{"compound": "MnRh₂Ga", "space_group": "Fm3̄m", "method": "N12", "remark": "other calculations of this phase find no net moment", "total magnetic moment [μB/formula unit]": 4.08}